DFT results

compound & symmetry & theory & result \\
\hline
cubic ZnMn$_2$S$_4$ & Fd$\bar{3}$m & MACE-MPA-0 (machine-learned potential) & volume of the conventional unit cell (Z = 8) 1007 Å³; volume per atom 17.98 Å³ \\
wurtzite InP & P63mc & PET-OMAD-S (machine-learned potential) & volume of the conventional unit cell 101.7 Å³; number of formula units Z 2 \\
rhombohedral Ni$_6$ZnAl$_8$ & R$\bar{3}$ & DFT (r2SCAN) & cell volume V (hexagonal axes, 45 atoms) 608.4 Å³; volume per atom 13.52 Å³ \\
monoclinic Al$_2$InGa$_5$As$_7$Sb & Pm & vdW-DF3-opt2 & cell volume 394.8 Å³; number of formula units Z 1; volume per atom 24.68 Å³ \\
monoclinic silicon(IV) oxide & P2$_1$/c & CHGNet 0.3.0+D3(BJ) (machine-learned potential) & unit cell volume 1141 Å³; number of formula units Z 24; volume per atom 15.85 Å³ \\
orthorhombic KAuSe & Cmme & r²SCAN+rVV10 & cell volume (12 atoms) 376.1 Å³ \\
trigonal Pd$_3$TeS$_2$Se$_3$ & P3m1 & r²SCAN+D3(BJ) & cell volume V (9 atoms) 175.3 Å³; volume per atom 19.48 Å³ \\
monoclinic Li$_2$InGa$_4$ & C2/m & DFT (PBEsol) & volume of the conventional unit cell 250.6 Å³; number of atoms in the cell 14 \\
hexagonal Ba$_2$FeReO$_6$ & P$\bar{6}$m2 & DFT (r2SCAN) & cell volume 274.6 Å³; number of atoms in the cell 20 \\
orthorhombic Li$_2$Mg & Cmcm & DFT (LDA) & cell volume 230.6 Å³; number of formula units Z 4 \\
tetragonal PdNiCu$_4$ & P4/mmm & hybrid DFT (HSE06) & volume of the unit cell (Z = 1) 73.29 Å³ \\
Ge2Sn4SiC & Amm2 & DFT (PBEsol) & cell volume V (Z = 2) 396.8 Å³ \\